DFT results

r²SCAN predicts that K2NiF4-type Rb2NiF4 has a unit cell volume (14 atoms) of 228.3 Å³.
r²SCAN gives TlZn25PS25 (R3, rhombohedral) a unit cell volume (hexagonal axes, Z = 3) of 3100 Å³.
SevenNet-0 (machine-learned potential) gives KScHf2O6 (I-42m, tetragonal) a unit cell volume of 255.9 Å³ and a number of atoms in the cell of 20.
r²SCAN predicts that NbMnRu2 (P4/mmm, tetragonal) has a unit cell volume of 58.80 Å³ and a number of atoms in the cell of 4.
r2SCAN+rVV10 gives Tb5Br8 (C2/m, monoclinic) a unit cell volume (Z = 2) of 788.6 Å³.
GGA-PBEsol gives NbNiGe (I4/mmm, tetragonal) a unit cell volume of 168.5 Å³ and a number of formula units Z of 4.
GGA-PBE gives RuSi2 (Fm-3m) a unit cell volume of 183.0 Å³, a number of formula units Z of 4 and a volume per atom of 15.25 Å³.
r2SCAN+rVV10 gives Sr2CaUAs4 (P2/m, monoclinic) a unit cell volume (Z = 1) of 220.6 Å³.